## monoclinic InO$_{16}$Sb$_{4}$Y$_{3}$ (P2)
hybrid DFT (HSE06) results
computed band gap: 3.63 eV